First-principles data

orthorhombic Ca1 F4 Hg1 in #65; PBE+D3(BJ); unit-cell volume (Z = 2): 200.1 Å³
Sn5S2Se2Te in R3m; PET-MAD-S 1.6 (machine-learned potential); volume of the unit cell (hexagonal axes, 30 atoms): 835.2 Å³; volume per atom: 27.84 Å³
orthorhombic Cu3 Pd1 Sr4 in #25; BEEF-vdW; unit-cell volume (Z = 1): 233.5 Å³
rhombohedral Cs1 Sb3 Zn4 in #167; DFT (r2SCAN); unit-cell volume (hexagonal axes): 1349 Å³; number of formula units Z: 6